First-principles data

According to r2SCAN+rVV10, rhombohedral Bi₆In₁₂Mg in R-3m has a theoretical band gap of 0.00 eV.
At the r2SCAN meta-GGA level, tetragonal ordered Hf₀.₂₅Ti₀.₇₅Pd₃ in P4/mmm shows a DOS at EF with SOC of 0.30 per eV per atom.
According to r2SCAN meta-GGA, Ca3ZnAl4O10 in Pca21 has an electron polaron coupling constant α of 2.44, a polaronic binding energy of a conduction electron of 153 meV, an electron polaron effective mass of 0.74 m0, a dimensionless Fröhlich hole–phonon coupling constant of 12.4 and an effective longitudinal optical phonon frequency of 61 meV.
At the HSEsol level, tetragonal Ir₃PdSc₂Si₄ in P-4m2 (in the La₂Ir₃PdSi₄ lattice) shows a N(E) within ~0.2 eV of EF of 0.375 states/eV per atom.
According to r2SCAN meta-GGA, Nb2Pd6Pt in C2/m has an electric field gradient (EFG) Vzz at niobium nuclei of 1.32 ×10²¹ V/m², a quadrupole asymmetry parameter for niobium of 0.85, a magnitude of the Nb quadrupole coupling constant of 10.2 MHz and a highest NQR transition frequency for Nb of 1.60 MHz.
According to r2SCAN + spin-orbit coupling, trigonal AsBaCd₂P in P3m1 has a spin-orbit split-off energy of 0.19 eV, a VB spin splitting of 0.00 meV and a CB spin splitting of 0.00 meV.
According to r2SCAN+rVV10, orthorhombic CsPtSe₃U in Cmcm has an electric field gradient (EFG) Vzz at cesium nuclei of 7.26 ×10²¹ V/m², a quadrupole asymmetry parameter for cesium of 0.34, a magnitude of the Cs quadrupole coupling constant of 0.602 MHz and a highest NQR transition frequency for Cs of 0.128 MHz.
At the r2SCAN meta-GGA level, Li4RhH4 in I4/m shows a λ of 0.32, a partial λ of the lowest three phonon branches relative to λ_tot of 22 %, a SC transition temperature (Tc) of 0.00 K, an anisotropic superconducting transition temperature of 0.14 K, a phonon-enhanced Sommerfeld coefficient of 3.5 mJ/(K² mol of formula units) and a total density of states at EF (spin up + spin down) of 0.13 per eV per atom.